Calculated properties

r2SCAN+rVV10 run on C₃₂H₁₆GeI₄N₈ (P1̄, No. 2) finished: NN C–H separation = 1.08 angstrom, NN C–N separation = 1.31 angstrom, shortest C–C bond length = 1.39 angstrom, NN Ge–N separation = 1.95 angstrom, NN Ge–I separation = 2.76 angstrom, shortest I–I bond length = 2.80 angstrom
r²SCAN run on SrZn₅Ga₇ (Imm2, No. 44) finished: shortest Zn–Zn bond length = 2.64 angstrom, shortest Ga–Ga bond length = 2.65 angstrom, NN Zn–Ga separation = 2.67 angstrom, NN Sr–Ga separation = 3.21 angstrom
r²SCAN run on L12 LaSn3 (Pm-3m) finished: NN La–Sn separation = 3.39 angstrom
r²SCAN run on Cs₄AgBi (C2/c, No. 15) finished: shortest Ag–Ag bond length = 3.50 angstrom, NN Cs–Ag separation = 3.76 angstrom, NN Cs–Bi separation = 3.93 angstrom
r2SCAN+rVV10 run on monoclinic TlGaSe₂ (C2/c, No. 15) finished: NN Ga–Se separation = 2.39 angstrom, NN Tl–Se separation = 3.28 angstrom
r²SCAN run on Ba6PdAu2 (P21/c) finished: NN Ba–Pd separation = 3.08 angstrom, NN Ba–Au separation = 3.31 angstrom
r²SCAN run on ScMg₂ (P6/mmm, No. 191) finished: shortest Mg–Mg bond length = 2.92 angstrom, shortest Sc–Sc bond length = 3.18 angstrom
r2SCAN+rVV10 run on C18H26CuN4O8S2 (P-1) finished: NN Cu–O separation = 2.01 angstrom
r²SCAN run on Pd₅Ga₂Ge (Pbam, No. 55) finished: NN Pd–Ge separation = 2.45 angstrom, NN Pd–Ga separation = 2.52 angstrom
r2SCAN+rVV10 run on BaPbCdBr6 (P-31c) finished: NN Cd–Br separation = 2.78 angstrom, NN Pb–Br separation = 3.01 angstrom, NN Ba–Br separation = 3.21 angstrom
r2SCAN+U+rVV10 run on MnHBr₄ (P1̄, No. 2) finished: NN H–Br separation = 1.49 angstrom, NN Mn–Br separation = 2.42 angstrom
r2SCAN+rVV10 run on C9H13EuN4O9 (P-1) finished: NN Eu–O separation = 2.33 angstrom
r2SCAN+rVV10 run on C₂₂H₁₄Br₂F₄N₆O₂Zn (C2, No. 5) finished: NN N–H separation = 1.02 angstrom, NN C–H separation = 1.08 angstrom, NN C–O separation = 1.22 angstrom, NN C–N separation = 1.32 angstrom, NN C–F separation = 1.35 angstrom, NN Zn–N separation = 2.06 angstrom
r2SCAN+rVV10 run on AcCd3P3 (P63/mmc) finished: NN Cd–P separation = 2.51 angstrom, NN Ac–P separation = 3.08 angstrom
r²SCAN run on NiGe2 (Pnnm) finished: NN Ni–Ge separation = 2.39 angstrom
r2SCAN+U run on Ba₃FeSb₂O₆ (C2/m, No. 12) finished: NN Sb–O separation = 2.01 angstrom, NN Fe–O separation = 2.05 angstrom, NN Ba–O separation = 2.79 angstrom
r2SCAN+U run on Cr2O3 (Pbcn) finished: NN Cr–O separation = 1.94 angstrom
r²SCAN run on SnGe₃ (P4̄m2, No. 115) finished: shortest Ge–Ge bond length = 2.50 angstrom, NN Sn–Ge separation = 2.62 angstrom
r²SCAN run on EuPb₃ (Pm3̄m, No. 221) finished: NN Eu–Pb separation = 3.49 angstrom
r²SCAN run on KYbMo₂O₈ (Pbcn, No. 60) finished: NN Mo–O separation = 1.72 angstrom, NN Yb–O separation = 2.26 angstrom, NN K–O separation = 2.70 angstrom
r²SCAN run on Zr₃Fe₄Sn₄ (Pnma, No. 62) finished: NN Fe–Sn separation = 2.54 angstrom, shortest Fe–Fe bond length = 2.64 angstrom, NN Zr–Sn separation = 2.93 angstrom
r2SCAN+rVV10 run on Ce(HSeO₃)(SeO₃) (Pca2₁, No. 29) finished: NN H–O separation = 1.00 angstrom, NN Se–O separation = 1.67 angstrom, NN Ce–O separation = 2.46 angstrom
r²SCAN run on Ti6MoIn (R-3m) finished: NN Ti–Mo separation = 2.61 angstrom, shortest Ti–Ti bond length = 2.70 angstrom, NN Ti–In separation = 2.92 angstrom
r²SCAN run on Ca₂Ni₃As₄ (P4mm, No. 99) finished: NN Ni–As separation = 2.35 angstrom, NN Ca–As separation = 3.08 angstrom
r2SCAN+U run on K2AcPuO6 (P21/c) finished: NN Pu–O separation = 2.01 angstrom, NN Ac–O separation = 2.46 angstrom, NN K–O separation = 2.79 angstrom
r²SCAN run on BaRhF₆ (R3̄, No. 148) finished: NN Rh–F separation = 1.91 angstrom, NN Ba–F separation = 2.67 angstrom
r2SCAN+U+rVV10 run on CsInVCl₆ (P312, No. 149) finished: NN V–Cl separation = 2.49 angstrom, NN In–Cl separation = 2.53 angstrom, NN Cs–Cl separation = 3.42 angstrom
r²SCAN run on Mo4BeB3 (Pmm2) finished: shortest B–B bond length = 1.86 angstrom, NN Be–B separation = 1.92 angstrom, NN Mo–B separation = 2.33 angstrom, NN Mo–Be separation = 2.34 angstrom
r²SCAN run on Hf3Au2 (I4/mmm) finished: NN Hf–Au separation = 2.83 angstrom, shortest Hf–Hf bond length = 3.12 angstrom
r²SCAN run on LuNiZn₄ (P6̄m2, No. 187) finished: shortest Zn–Zn bond length = 2.48 angstrom, NN Ni–Zn separation = 2.52 angstrom, NN Lu–Ni separation = 2.92 angstrom
r2SCAN+rVV10 run on Fr3K(TeO3)2 (P-3m1) finished: NN Te–O separation = 1.86 angstrom, NN K–O separation = 2.74 angstrom, NN Fr–O separation = 3.15 angstrom
r²SCAN run on HoTaO₄ (C2/c, No. 15) finished: NN Ta–O separation = 1.86 angstrom, NN Ho–O separation = 2.28 angstrom